Calculated properties

crystal & space group & functional & result \\
\hline
Pd$_3$FeV$_2$ & Cmmm, No. 65 & r2SCAN & largest atomic moment 3.16 μB; magnetisation 0.00 T; size of the spin polarisation at Fermi level 0.0 % \\
Co$_{15}$Mn$_2$Ce$_2$ & R$\bar{3}$m, No. 166 & r2SCAN & largest atomic moment 3.49 μB; magnetisation 1.38 T; size of the spin polarisation at Fermi level 55 % \\
PdCoH$_2$ & R$\bar{3}$m, No. 166 & r2SCAN & largest atomic moment 1.43 μB; magnetisation 0.00 T; size of the spin polarisation at Fermi level 0.0 %; lead of parallel spins over the best other order -50 meV per magnetic atom \\
cubic VSrO$_3$ & Pm$\bar{3}$m, No. 221 & r2SCAN & largest atomic moment 0.82 μB; magnetisation 0.21 T; size of the spin polarisation at Fermi level 99 %; lead of parallel spins over the best other order 4.2 meV per magnetic atom \\